Computed values

Formula; Symmetry; Case; Functional; Strain perpendicular to the (0001) plane [%]
GeSi₄C₂; R3m; (0001) in-plane biaxial strain of +1%; r2SCAN; -0.492
Sn2PtS3Se3; P3m1; +0.8% biaxial strain in the (0001) plane; HSE06+D3; -0.923